Within DFT-PBE, Mg3Sn (Pm-3m) is found to have a volume of the unit cell of 90.68 Å³ and a number of atoms in the cell of 4.
Within DFT-PBEsol, TiZn₃ (Fm-3m) is found to have a volume of the unit cell of 226.4 Å³, a number of atoms in the cell of 16 and a volume per atom of 14.15 Å³.